DFT results

Task: estimate the vdW-DF3-opt2 result for Ta4Au (I4/m).
Answer: conventional cell volume 177.4 Å³ and number of formula units Z 2